{"formula": "Th3N4", "sg": "No. 166", "case": "(01-15) slab, atoms: as cut", "xc": "r2SCAN+rVV10", "surface semilocal ionisation energy [eV]": 4.36, "surface semilocal electron affinity [eV]": 2.62}
{"formula": "K2GeAs2", "sg": "No. 72", "case": "(001) slab", "xc": "r2SCAN+rVV10", "remark": "from the mean of two faces 0.7 eV apart", "surface semilocal ionisation energy [eV]": 3.92, "surface semilocal electron affinity [eV]": 2.81}
{"formula": "2H-YCuO2", "case": "(11-20) slab, against: GaAs", "xc": "r2SCAN+rVV10", "surface semilocal ionisation energy [eV]": 4.21, "surface semilocal electron affinity [eV]": 1.27}
{"formula": "LiGe2(AsO4)3", "sg": "R-3c", "case": "(10-14) surface", "xc": "r2SCAN+rVV10", "surface semilocal ionisation energy [eV]": 8.01, "surface semilocal electron affinity [eV]": 4.94}